Simulation summary

## Ni2AsSb in P-6m2
r²SCAN results
unit cell volume: 62.61 Å³
number of atoms in the cell: 4